Calculated properties

At the DFT (r2SCAN) level, La2MgZnS5 (Cmc21) shows an average partial charge on lanthanum by Bader partitioning of 1.94 e, an average partial charge on magnesium by Bader partitioning of 1.71 e, an average partial charge on zinc by Bader partitioning of 0.93 e and an average partial charge on sulfur by Bader partitioning of -1.30 e.
According to r2SCAN+rVV10, Tl2KRbTe2 (P-3m1) has an average partial charge on rubidium by Bader partitioning of 0.77 e, an average partial charge on potassium by Bader partitioning of 0.78 e, an average partial charge on thallium by Bader partitioning of 0.27 e and an average partial charge on tellurium by Bader partitioning of -1.05 e.
At the DFT (r2SCAN) level, RhRuLa4 (P21/c) shows an average partial charge on lanthanum by Bader partitioning of 1.01 e, an average partial charge on ruthenium by Bader partitioning of -2.04 e and an average partial charge on rhodium by Bader partitioning of -2.00 e.
According to r2SCAN+rVV10, C7H7LiO4 (P21/c) has an average partial charge on lithium by Bader partitioning of 0.90 e, an average partial charge on hydrogen by Bader partitioning of 0.30 e, an average partial charge on carbon by Bader partitioning of 0.30 e and an average partial charge on oxygen by Bader partitioning of -1.29 e.
At the DFT (r2SCAN) level, In4Ru (Im-3m) shows an average partial charge on ruthenium by Bader partitioning of -0.73 e and an average partial charge on indium by Bader partitioning of 0.18 e.
At the DFT (r2SCAN) level, NiSi2P3 (Imm2) shows an average partial charge on nickel by Bader partitioning of 0.13 e, an average partial charge on silicon by Bader partitioning of 2.02 e and an average partial charge on phosphorus by Bader partitioning of -1.39 e.
According to DFT (r2SCAN), Sr2Rh5Zn5 (Pmmm) has an average partial charge on strontium by Bader partitioning of 1.38 e, an average partial charge on rhodium by Bader partitioning of -0.69 e and an average partial charge on zinc by Bader partitioning of 0.14 e.
According to DFT (r2SCAN), HfZrP2 (P63mc) has an average partial charge on hafnium by Bader partitioning of 1.78 e, an average partial charge on zirconium by Bader partitioning of 1.70 e and an average partial charge on phosphorus by Bader partitioning of -1.74 e.
At the DFT (r2SCAN) level, Pt4Sc (Imma) shows an average partial charge on scandium by Bader partitioning of 1.74 e and an average partial charge on platinum by Bader partitioning of -0.43 e.
At the r2SCAN+rVV10 level, C14H10Cu2N6O (Pc) shows an average partial charge on copper by Bader partitioning of 0.80 e, an average partial charge on carbon by Bader partitioning of 0.40 e, an average partial charge on oxygen by Bader partitioning of -1.21 e, an average partial charge on nitrogen by Bader partitioning of -1.22 e and an average partial charge on hydrogen by Bader partitioning of 0.13 e.
According to DFT (r2SCAN), Ag5PdSr6 (Cmmm) has an average partial charge on strontium by Bader partitioning of 1.29 e, an average partial charge on palladium by Bader partitioning of -1.59 e and an average partial charge on silver by Bader partitioning of -1.23 e.
According to DFT (r2SCAN), Cu2PdMg4 (R-3m) has an average partial charge on magnesium by Bader partitioning of 1.50 e, an average partial charge on palladium by Bader partitioning of -2.04 e and an average partial charge on copper by Bader partitioning of -1.97 e.
At the DFT (r2SCAN) level, Ca2MnPt3 (R-3m) shows an average partial charge on calcium by Bader partitioning of 1.37 e, an average partial charge on manganese by Bader partitioning of 0.69 e and an average partial charge on platinum by Bader partitioning of -1.14 e.
According to r2SCAN+rVV10, C16H14O6Zn (P21) has an average partial charge on zinc by Bader partitioning of 1.40 e, an average partial charge on hydrogen by Bader partitioning of 0.15 e, an average partial charge on carbon by Bader partitioning of 0.25 e and an average partial charge on oxygen by Bader partitioning of -1.25 e.
At the r2SCAN+rVV10 level, RhBa2 (P-3m1) shows an average partial charge on barium by Bader partitioning of 0.84 e and an average partial charge on rhodium by Bader partitioning of -1.68 e.
According to DFT (r2SCAN), AlNi2Zr2Sb (I-42d) has an average partial charge on zirconium by Bader partitioning of 1.53 e, an average partial charge on nickel by Bader partitioning of -1.75 e, an average partial charge on aluminum by Bader partitioning of 1.09 e and an average partial charge on antimony by Bader partitioning of -0.65 e.